γ-MoC in P-6m2
functional: SCAN
unit cell volume: 20.63 Å³
number of formula units Z: 1

ScNiCaO4 in P2_1/c
functional: r²SCAN+U
unit cell volume: 314.2 Å³
number of formula units Z: 4
volume per atom: 11.22 Å³

Ga2MoTi2 in C2/m
functional: r²SCAN+SOC
unit cell volume (Z = 2): 156.1 Å³
volume per atom: 15.61 Å³

NiMg2Sc3Si3 in Amm2
functional: r2SCAN meta-GGA
unit cell volume (18 atoms): 311.6 Å³
volume per atom: 17.31 Å³

AlCuS2 in P4_2/m
functional: DFT (PBEsol)
unit cell volume: 178.9 Å³
number of formula units Z: 2
volume per atom: 22.37 Å³

SnZrCu2 in Fm-3m
functional: r2SCAN meta-GGA
unit cell volume (Z = 4): 262.9 Å³
volume per atom: 16.43 Å³

CrTa2 in I4/mmm
functional: DFT-LDA
unit cell volume (Z = 2): 90.42 Å³

V2CAs in P63/mmc
functional: AM05
unit cell volume: 91.76 Å³
number of atoms in the cell: 8

Al2In2As2PSb in Cm
functional: r2SCAN meta-GGA
unit cell volume (16 atoms): 420.3 Å³

MnCoO3 in R-3
functional: DFT (PBE)
remark: not the ground state
unit cell volume (hexagonal axes): 293.2 Å³
number of atoms in the cell: 30

AuCaP in Cmcm
functional: PET-OMat-S+D3(BJ) (machine-learned potential)
unit cell volume: 241.7 Å³
number of formula units Z: 4

HfGeSi2O8 in Immm
functional: LAK
unit cell volume: 227.6 Å³
number of formula units Z: 2
volume per atom: 9.485 Å³